Calculated properties

CsAs2Cl7 (Pnma) by r²SCAN → unit-cell volume 1281 Å³, number of formula units Z 4
Mo4W3Ta (Immm) by PET-MAD-S 1.6 (machine-learned potential) → unit-cell volume (Z = 2) 257.0 Å³, volume per atom 16.06 Å³
CuAu-ordered InCuSe2 by rSCAN → unit-cell volume 98.17 Å³, number of formula units Z 1
InAlTl2Se4 (I-42m) by PET-OMat-S (machine-learned potential) → unit-cell volume 459.7 Å³, number of formula units Z 2, volume per atom 28.73 Å³
NbRuO4 (Cmmm) by GGA-PBE → unit-cell volume (12 atoms) 137.5 Å³
full-Heusler GaZrNi2 by r²SCAN → unit-cell volume 222.7 Å³, number of atoms in the cell 16
PuBiBa2O6 (C2/m) by r²SCAN → unit-cell volume (20 atoms) 338.2 Å³
ordered Ba0.75Sr0.25O2 (Immm) by GGA-PBEsol → unit-cell volume (24 atoms) 371.3 Å³
Y2GaTe (Cmcm) by r²SCAN+rVV10 → unit-cell volume (16 atoms) 419.2 Å³
BiLaKCsSe4 (P2/m) by GGA-PBEsol → unit-cell volume (Z = 1) 261.9 Å³, volume per atom 32.73 Å³
Al2Tl4Ca3 (C2/m) by MS-PBEl → unit-cell volume (18 atoms) 483.6 Å³
Pd15Se2 (P-4m2) by r²SCAN+rVV10 → unit-cell volume 273.4 Å³, number of formula units Z 1, volume per atom 16.08 Å³